Mn3Ir7Si6 (space group R-3m) by DFT (r2SCAN) -> bulk modulus K 196 GPa
Sr3IrCu (space group Pmmn) by DFT (r2SCAN) -> electric field gradient (EFG) V_zz at copper nuclei 3.45 ×10²¹ V/m², (V_xx − V_yy)/V_zz at the Cu site 0.94, Cu NQCC (absolute value) 18.3 MHz, highest zero-field quadrupole resonance frequency of the Cu nuclei 10.4 MHz